According to r2SCAN+SOC, B1 ZnPo has a unit-cell volume of 211.4 Å³ and a number of atoms in the cell of 8.
According to PET-OMat-S (machine-learned potential), Co₅Ni₄ (I4/mmm) has a volume of the conventional unit cell of 194.0 Å³, a number of formula units Z of 2 and a volume per atom of 10.78 Å³.
At the vdW-DF-cx level, La₂IrAg (R3̄m) shows a cell volume V (hexagonal axes, 12 atoms) of 335.4 Å³ and a volume per atom of 27.95 Å³.
At the r²SCAN level, Ta₉W (R3̄m) shows a unit cell volume (hexagonal axes) of 533.7 Å³ and a number of formula units Z of 3.
According to r²SCAN, PdCuIn₂Bi₄ (P3m1) has a volume of the unit cell (Z = 1) of 213.4 Å³ and a volume per atom of 26.67 Å³.
According to MACE-MPA-0 (machine-learned potential), HfZrAu2 (P4mm) has a unit cell volume of 78.07 Å³ and a number of atoms in the cell of 4.
At the r²SCAN level, KScBr₄ (P2₁/c) shows a conventional cell volume (12 atoms) of 403.3 Å³.
At the SevenNet-l3i5 (machine-learned potential) level, SrCuFeB₂ (I4̄m2) shows a unit cell volume of 145.3 Å³ and a number of atoms in the cell of 10.
At the GFN1-xTB (tight binding) level, Si shows a unit-cell volume (8 atoms) of 175.9 Å³.
At the r2SCAN+rVV10 level, BiSbTeSe2 (R3m) shows a cell volume (hexagonal axes) of 449.7 Å³ and a number of atoms in the cell of 15.
According to HSE06, anti-K2NiF4-type Ca₄Bi₂O has a unit-cell volume of 372.6 Å³, a number of formula units Z of 2 and a volume per atom of 26.61 Å³.
According to SevenNet-0 (machine-learned potential), 2H delafossite GaCuO₂ has a cell volume V (Z = 2) of 90.72 Å³.
At the r²SCAN level, CeRh2Si (Cmcm) shows a unit cell volume of 291.8 Å³ and a number of formula units Z of 4.
According to r²SCAN, NiPtF₆ (R3̄) has a cell volume V (hexagonal axes, 24 atoms) of 285.4 Å³.
According to PBEsol, Al₅P₂As₂Sb (Imm2) has a volume of the unit cell of 460.9 Å³, a number of formula units Z of 2 and a volume per atom of 23.04 Å³.
According to r²SCAN, YPdAu (Cmcm) has a unit cell volume of 242.5 Å³ and a number of atoms in the cell of 12.